Simulation summary

- Mg2Pd4YCa [P-6m2, no. 187]: hybrid DFT (HSE06) density of electronic states g(E) within roughly 0.2 eV on either side of the Fermi level 0.402 states/eV per atom
- Cu4CaAs2 [R-3m, no. 166], +6.75% [0001]/[1-100] shear strain: BEEF-vdW density of electronic states g(E) within roughly 0.2 eV on either side of the Fermi level 0.167 states/eV per atom, total energy per atom referenced to zero strain 4.639 meV per atom, shear stress τ 1.353 GPa
- Al3Os4Si [P4/mmm, no. 123]: PBEsol+SOC density of electronic states g(E) within roughly 0.2 eV on either side of the Fermi level 0.538 states/eV per atom
- Pd5Mo [Cmmm, no. 65], (010) surface, 5.8 Å slab: MS-B86bl density of electronic states g(E) within roughly 0.2 eV on either side of the Fermi level 1.065 states/eV per atom
- W2PtNi [Pmm2]: HISS density of electronic states g(E) within roughly 0.2 eV on either side of the Fermi level 0.390 states/eV per atom, mean Fermi speed 6.015 10⁵ m/s
- Al4Ag2MoNb [P-4m2, no. 115]: DFT-LDA density of electronic states g(E) within roughly 0.2 eV on either side of the Fermi level 0.601 states/eV per atom
- IrNiO4 [P2/c], (001) surface, 5.0 Å film: DFT-LDA density of electronic states g(E) within roughly 0.2 eV on either side of the Fermi level 0.721 states/eV per atom, maximum atom-resolved spin moment 0.013 μB
- PdPtF6 [R-3]: r2SCAN+rVV10+SOC density of electronic states g(E) within roughly 0.2 eV on either side of the Fermi level 1.135 states/eV per atom
- ZnSn2N [P6_3/mmc, no. 194], cell parameters taken from Ti2ZnN: r2SCAN+SOC density of electronic states g(E) within roughly 0.2 eV on either side of the Fermi level 0.298 states/eV per atom
- Ba4RhP [C2/m]: v2-sregTM density of electronic states g(E) within roughly 0.2 eV on either side of the Fermi level 0.715 states/eV per atom
- AlAgZr [P-6m2, no. 187], -1.5% axial strain in the [0001] direction: DFT (r2SCAN) density of electronic states g(E) within roughly 0.2 eV on either side of the Fermi level 0.611 states/eV per atom, mean Fermi speed 3.885 10⁵ m/s, total energy per atom referenced to zero strain 1.471 meV per atom, stress along the uniaxial loading direction (positive for tension) -1.279 GPa
- In2Ag [Fm-3m, no. 225]: DFT (PBEsol) density of electronic states g(E) within roughly 0.2 eV on either side of the Fermi level 0.357 states/eV per atom, mean Fermi speed 12.57 10⁵ m/s, Hill-averaged shear modulus GH 17.26 GPa, isotropic Young's modulus in the Voigt–Reuss–Hill (VRH) scheme 47.10 GPa, stiffness matrix element C11 75.86 GPa, stiffness matrix element C12 48.82 GPa
- PtCoMoTa [Pmmm, no. 47]: DFT-LDA density of electronic states g(E) within roughly 0.2 eV on either side of the Fermi level 0.622 states/eV per atom, mean Fermi speed 4.944 10⁵ m/s
- Fe2WCSn [P4/mmm, no. 123]: hybrid DFT (HSE06) density of electronic states g(E) within roughly 0.2 eV on either side of the Fermi level 0.309 states/eV per atom, spin polarization around the Fermi energy -78.03 %, maximum atom-resolved spin moment 2.441 μB
- Al5Co4Fe [P4/mmm, no. 123]: PBEsol+SOC density of electronic states g(E) within roughly 0.2 eV on either side of the Fermi level 0.485 states/eV per atom, maximum atom-resolved spin moment 0.343 μB, highest atom-resolved orbital moment mL in absolute value 0.017 μB
- Cu4AgNb [F-43m, no. 216]: r2SCAN-L density of electronic states g(E) within roughly 0.2 eV on either side of the Fermi level 0.539 states/eV per atom
- GaAg3 [Pm-3m, no. 221], +1.6% equibiaxial strain in (111): rSCAN density of electronic states g(E) within roughly 0.2 eV on either side of the Fermi level 0.307 states/eV per atom, mean Fermi speed 11.69 10⁵ m/s
- NiLaCa2 [P4mm, no. 99]: vdW-DF-cx density of electronic states g(E) within roughly 0.2 eV on either side of the Fermi level 0.945 states/eV per atom, mean Fermi speed 2.458 10⁵ m/s
- Ti5Pb [Cmmm]: hybrid DFT (HSE06) density of electronic states g(E) within roughly 0.2 eV on either side of the Fermi level 0.658 states/eV per atom, Hill-averaged shear modulus GH 59.66 GPa, isotropic Young's modulus in the Voigt–Reuss–Hill (VRH) scheme 152.9 GPa, νH 0.281, longitudinal sound velocity vl (polycrystalline) 5.358 km/s, polycrystalline transverse sound velocity 2.957 km/s
- Mn2CdGe [I4mm]: DFT (PBEsol) density of electronic states g(E) within roughly 0.2 eV on either side of the Fermi level 0.570 states/eV per atom, mean Fermi speed 2.371 10⁵ m/s, Hill-averaged shear modulus GH 59.26 GPa, isotropic Young's modulus in the Voigt–Reuss–Hill (VRH) scheme 155.8 GPa, stiffness matrix element C11 286.8 GPa, stiffness matrix element C12 38.74 GPa
- Ag4BC [P4/mmm]: OFR2 density of electronic states g(E) within roughly 0.2 eV on either side of the Fermi level 0.479 states/eV per atom
- SnCoHf2 [P2_1/m, no. 11]: DFT (PBEsol) density of electronic states g(E) within roughly 0.2 eV on either side of the Fermi level 0.850 states/eV per atom
- Al3Cr [P6_3/mmc, no. 194], (0001) surface, 4.5 Å slab: hybrid DFT (HSE06) density of electronic states g(E) within roughly 0.2 eV on either side of the Fermi level 0.376 states/eV per atom, spin polarization around the Fermi energy -54.25 %, maximum atom-resolved spin moment 3.718 μB
- WNbSSe3 [P3m1, no. 156], +0.8% equibiaxial strain in (0001): BEEF-vdW density of electronic states g(E) within roughly 0.2 eV on either side of the Fermi level 0.575 states/eV per atom, total energy per atom referenced to zero strain 1.463 meV per atom, mean biaxial stress (tension positive) 1.479 GPa
- AuCaC2 [Amm2, no. 38], cell parameters taken from CaNiC2: r2SCAN+rVV10 density of electronic states g(E) within roughly 0.2 eV on either side of the Fermi level 0.177 states/eV per atom, mean Fermi speed 6.052 10⁵ m/s
- Au2Ag2Sn3 [Amm2], on the lattice of Ni2Ag2Sn3: HSE03 density of electronic states g(E) within roughly 0.2 eV on either side of the Fermi level 0.284 states/eV per atom
- AlRuTi4C2 [P-6m2, no. 187], cell parameters taken from Zr4RuAlC2: HSE12s (remark: doubtful: this method may have relaxed the cell to another structure than the given one) density of electronic states g(E) within roughly 0.2 eV on either side of the Fermi level 0.495 states/eV per atom
- Ni3Co2 [I4/mmm, no. 139], (110) surface, 6.9 Å slab: hybrid DFT (HSE06) (remark: doubtful: the cells may be in different spin or electronic states, so their differences needn't come from the stated change) density of electronic states g(E) within roughly 0.2 eV on either side of the Fermi level 0.140 states/eV per atom, spin polarization around the Fermi energy 31.78 %
- InB3P2As2 [Amm2, no. 38]: optB88-vdW density of electronic states g(E) within roughly 0.2 eV on either side of the Fermi level 0.025 states/eV per atom
- PbCu2Mg3 [P4/mmm, no. 123]: r2SCAN+SOC density of electronic states g(E) within roughly 0.2 eV on either side of the Fermi level 0.292 states/eV per atom
- Ga2Al2N3As [P3m1], +3% biaxial strain in the (0001) plane: optB88-vdW density of electronic states g(E) within roughly 0.2 eV on either side of the Fermi level 0.084 states/eV per atom
- La4Fe4AlGa [C2]: HSEsol density of electronic states g(E) within roughly 0.2 eV on either side of the Fermi level 0.454 states/eV per atom, spin polarization around the Fermi energy -23.30 %, maximum atom-resolved spin moment 3.038 μB